TeSe5 (C2), P replacing Se, 2b lattice site, (x, y, z) = (0, 0.95, 0.5), growth limit where this defect forms most easily by r²SCAN+rVV10 with HSE06 band edges -> formation energy ΔEf with the Fermi level at the center of the bandgap 0.79 eV